formula  symmetry  case  theory  refractive index n at 1550 nm (below the direct band gap)  Δn at 1550 nm (for hν < direct Eg)
B6 C1 Li1  Amm2  gap: G0W0, wavelength: 1550, thickness: 500  r2SCAN with independent particles and G0W0's gap, at 1550 nm  2.58  0.326
Ag1 Au1 Cs3 I5  Cc  gap: HSE06, wavelength: 1550, thickness: 500  r2SCAN+rVV10 with independent particles and HSE06's gap, at 1550 nm  2.00  0.067